a-Zr77P23 (at.%); r²SCAN (remark: a learned potential made the glass); Kubo-Greenwood resistivity at 300 K 188 μΩ cm